AgAlSeS (110) in I2₁2₁2₁, top layer S, then AgAl, from the bulk band edges / HSE06 / surface electron affinity χ 3.94 eV
Ti6N5 in C2/m, (110) surface, 4.3 Å film / PBEsol / electron work function 3.34 eV
Eu₂Rh₅B₄ (europium rhodium boride) in Fmmm, (010) face, top layer half a layer of Eu₂Rh, then 2 B / r2SCAN / outward relaxation of surface Eu atoms relative to the slab center -0.04 Å / outward relaxation of surface Rh atoms relative to the slab center -0.10 Å
Cr-Ni-Au compound CrNi₆Au in P4/mmm / r2SCAN / main component Vzz of the EFG tensor at Cr 1.00 ×10²¹ V/m² / ηQ(Cr) 0.00 / magnitude of the Cr quadrupole coupling constant 3.64 MHz / highest NQR transition frequency for Cr 1.82 MHz
Np in Pnma / r2SCAN / Np 6d partial density of states at the Fermi level per eV per Np atom 0.20 / Np 5f partial density of states at the Fermi level per eV per Np atom 1.71
KYCdCl₆ (potassium yttrium cadmium chloride) in P-31c / r2SCAN+rVV10 / K/μ 2.61 / longitudinal wave velocity 3.22 km/s / shear sound velocity 1.62 km/s / average sound velocity 1.82 km/s / Debye temperature (ΘD) 175 K / minimum lattice contribution to the thermal conductivity 0.38 W/(m·K)
cubic Y2O3 in Ia-3, Hf on Y's site next to a vacancy of O / r2SCAN / complex binding energy (energy cost of separating the pair) for (Hf(Y)-V(O))³⁺ from Hf(Y)⁺ + V(O)²⁺ -0.43 eV / complex binding energy (energy cost of separating the pair) for (Hf(Y)-V(O))²⁺ from Hf(Y)⁺ + V(O)⁺ -0.27 eV / complex binding energy (energy cost of separating the pair) for (Hf(Y)-V(O))⁺ from Hf(Y)⁺ + V(O)⁰ 0.11 eV / complex binding energy (energy cost of separating the pair) for (Hf(Y)-V(O))⁰ from Hf(Y)⁰ + V(O)⁰ 0.27 eV / complex binding energy (energy cost of separating the pair) for (Hf(Y)-V(O))⁻ from Hf(Y)⁰ + V(O)⁻ 0.20 eV / complex binding energy (energy cost of separating the pair) for (Hf(Y)-V(O))²⁻ from Hf(Y)⁻ + V(O)⁻ 0.28 eV
BiAsO₄ in I4₁/amd / r2SCAN shifted to the HSE06 gap+SOC / photon energy at which the direct absorption coefficient reaches 1 μm⁻¹ 4.13 eV / calculated E_onset − Eg 0.06 eV / photon energy at which the direct absorption coefficient reaches 10 μm⁻¹ 4.33 eV / absorption coefficient at 589 nm from direct transitions 0.00 per μm / ideal PCE at 0.5 μm absorber thickness (direct transitions only) 0.0 %
SrAu2Al5 in Immm / PBEsol+SOC / phonon energy at which the cumulative resistivity at 77 K reaches 50% of its total 10 meV
BaTi₂O₅ (barium titanium oxide) in Pnma, self-localized electron / r2SCAN / EST 0.26 eV / trap level below the conduction band edge 0.87 eV / strain energy of the distorted lattice 0.61 eV / migration barrier 0.05 eV
SrIrAs (strontium iridium arsenide) in I4₁md / the RPA on formation and cohesion (on r2SCAN's orbitals) (remark: from grey As) / RPA formation energy -0.74 eV atom⁻¹
La-Pd-Al compound La₂Pd₃Al in P6₃/mmc / r2SCAN / bare plasma frequency ωpl 2.80 eV / rms band velocity at the Fermi level 2.51 ×10⁵ m/s / electrical resistivity times electron MFP 18.3 ×10⁻¹⁶ Ω m² / smallest intraband plasma frequency 2.31 eV / Drude plasma energy (maximum over directions) 3.58 eV / ρλ product along the best axis 12.6 ×10⁻¹⁶ Ω m²
MoMn₂B₄ (molybdenum manganese boride) in Immm / r2SCAN / 4d-projected electron count per Mo site in the occupied bands 5.1 / occupied Mo 4d band centre relative to EF -4.67 eV / 3d-projected electron count per Mn site in the occupied bands 5.8 / occupied Mn 3d band centre relative to EF -2.86 eV / 2p-projected electron count per B site in the occupied bands 2.6 / occupied B 2p band centre relative to EF -5.99 eV
C₁₄H₂₀N₂O₄ in C2/c / r2SCAN+rVV10 shifted to the HSE06 gap / photon energy at which the direct absorption coefficient reaches 1 μm⁻¹ 4.36 eV / calculated E_onset − Eg 0.03 eV / photon energy at which the direct absorption coefficient reaches 10 μm⁻¹ 4.60 eV / absorption coefficient at 589 nm from direct transitions 0.00 per μm / ideal PCE at 0.5 μm absorber thickness (direct transitions only) 0.0 %
ordered NiGe₀.₁₂₅Si₀.₈₇₅ in P-1, at 300 kelvin / r2SCAN (remark: metallic, and in good metals electrons carry most of the heat; the lattice part leaves out scattering by electrons, so may be too high) / single-grain lattice thermal conductivity κl (a axis, 100 nm grain) 5.1 W/(m·K) / κL along b in a single 100 nm grain 5.0 W/(m·K) / intragranular κ_lat along the c axis (grain size 100 nm) 4.8 W/(m·K)
K₂CaCr₂O₈·2H₂O in P-1 / HSE06 / calculated minimum vertical gap between the valence and conduction bands 4.52 eV / calculated band gap including spin-orbit coupling 4.51 eV
Zr-Co-Rh compound ZrCo₄Rh in F-43m / r2SCAN / color coordinate L* 79 / a* coordinate in CIELAB color space 3 / b* (CIELAB color) -3 / chroma in the CIE L*a*b* colour space 4
Au-Pb compound Au₂Pb₅ in R-3m, at 1 GPa / r2SCAN / density of states N(E) averaged over approximately EF ± 0.2 eV 0.507 states/eV per atom
K₂NiO₂ (potassium nickel oxide) in I4/mmm / r2SCAN+U / magnetization M 0.00 μ_B/atom
film of Y₃Tl on a-ZrO₂ / r2SCAN (remark: a learned potential made the glass; this method failed a lab check: effective work function on HfO₂) / effective metal work function 3.584 eV
Y-Pd-Ag compound YPd₅Ag₂ in I4/mmm / r2SCAN (remark: metallic, and in good metals electrons carry most of the heat) / K/μ 2.96 / longitudinal wave velocity 4.35 km/s / shear sound velocity 2.10 km/s / average sound velocity 2.36 km/s / Debye temperature (ΘD) 275 K / minimum lattice contribution to the thermal conductivity 0.73 W/(m·K)
ordered Sr₀.₅Ca₀.₅At₂ in P2/m / r2SCAN+rVV10 / mean Bader basin volume V_Bader of Sr 20.8 Å3 / mean Bader basin volume V_Bader of Ca 15.3 Å3 / mean Bader basin volume V_Bader of At 58.8 Å3
Zn₂P₂O₇ in P-1 / r2SCAN (remark: has imaginary modes; without LO-TO splitting) / ω_max(Γ) 1137 cm-1
CuP4Se3I in Cmce / r2SCAN+rVV10 / atomic volume 25.8 Å³/atom